La4CuO7 (space group C2/m)
functional: r2SCAN meta-GGA
isochoric heat capacity (50 K): 52 J/(mol K)
isochoric heat capacity (100 K): 127 J/(mol K)
isochoric heat capacity (200 K): 217 J/(mol K)
isochoric heat capacity (298 K): 256 J/(mol K)
isochoric heat capacity (600 K): 287 J/(mol K)
isochoric heat capacity (1000 K): 295 J/(mol K)